First-principles data

compound  space group  method  remark  ΘCW [K]
monoclinic Na₂TlMoF₆  P2₁/c  r2SCAN+U  -  0.11
hexagonal Ti₆CoIn₂  P6̄2m  r²SCAN  With all its spins parallel, the crystal lies 29 meV per spin above this order in r2SCAN, which is far less than in the model. So its spins don't follow the model, and none of these values can be relied on  -121
hexagonal Ba₂Mn₂Bi₂O  P6₃/mmc  r²SCAN  -  -422
orthorhombic Na₂CaVO(PO₄)₂  Pnma  r2SCAN+U  -  -0.28